Simulation summary

| Compound | Symmetry | Functional | Remark | Bulk modulus divided by modulus of rigidity | Compressional wave velocity [km s⁻¹] | vt [km s⁻¹] | Debye sound velocity vD [km s⁻¹] | θD [K] | κL,min [W/(m·K)] |
|---|---|---|---|---|---|---|---|---|---|
| orthorhombic Ca₂ZnSb | Amm2 | r²SCAN+rVV10 | metallic, and in good metals electrons carry most of the heat | 1.38 | 4.62 | 2.81 | 3.10 | 306 | 0.63 |
| hexagonal Y₂Co₁₂Si₇ | P-6 | DFT (r2SCAN) | metallic, and in good metals electrons carry most of the heat | 2.06 | 6.51 | 3.54 | 3.95 | 509 | 1.4 |
| tetragonal SrPdAuGa₂ | P4/nmm | DFT (r2SCAN) | metallic, and in good metals electrons carry most of the heat | 3.45 | 3.64 | 1.66 | 1.88 | 203 | 0.51 |
| BaZn(SeO3)2 | P21/c | DFT (r2SCAN) | - | 1.77 | 3.45 | 1.96 | 2.18 | 255 | 0.63 |
| tetragonal LaIr₄In₆ | I-42m | DFT (r2SCAN) | metallic, and in good metals electrons carry most of the heat | 3.26 | 3.94 | 1.84 | 2.07 | 220 | 0.54 |
| cubic Nb₆MnAl | Pm-3 | DFT (r2SCAN) | metallic, and in good metals electrons carry most of the heat | 1.80 | 6.01 | 3.40 | 3.78 | 435 | 1.1 |
| TiNb11 | Cmmm | DFT (r2SCAN) | metallic, and in good metals electrons carry most of the heat | 7.09 | 4.92 | 1.70 | 1.93 | 219 | 0.68 |
| monoclinic KLaP₂S₆ | P2₁/c | DFT (r2SCAN) | - | 1.94 | 3.82 | 2.11 | 2.35 | 240 | 0.53 |